Crystal  Space group  Theory  Result
BaRu2Ga9  P6/mmm  r2SCAN  unit cell volume (Z = 1) 227.5 Å³
La4Ni3Pb4  R3  r2SCAN  unit cell volume (hexagonal axes, 33 atoms) 874.2 Å³